{"formula": "Ni3Ge", "case": "(100) film, about 9 Å thick, with Pd for the outermost Ni", "xc": "LDA", "workfunction [eV]": 5.15}
{"formula": "Sc2SiBSe", "sg": "P63/mmc", "case": "(11-28) surface", "xc": "r2SCAN", "workfunction [eV]": 3.66}
{"formula": "Li2IrSi3(10-11) surface", "sg": "#194", "case": "top layer Li (out of LiSi), then 2 Si, Ir, 2 Si, Li, LiSi and Ir", "xc": "r2SCAN", "workfunction [eV]": 3.89}
{"formula": "TiRh5Zn2", "sg": "I4/mmm", "case": "(100) surface, 9.8 Å film", "xc": "PBEsol", "workfunction [eV]": 4.88}
{"formula": "AgCu2SbTe4(001) surface", "sg": "#121", "case": "top layer AgSb, then 2 Te", "xc": "r2SCAN+rVV10", "workfunction [eV]": 4.70}
{"formula": "CrRh3(111) surface", "sg": "#221", "case": "top layer CrRh3, then CrRh3", "xc": "r2SCAN", "workfunction [eV]": 4.83}
{"formula": "Zr3P", "sg": "Pnma", "case": "(101) surface", "xc": "PBEsol", "workfunction [eV]": 3.58}
{"formula": "LaAuSn(0001) surface", "sg": "#186", "case": "top layer half a layer of La, then Sn", "xc": "r2SCAN", "workfunction [eV]": 2.26}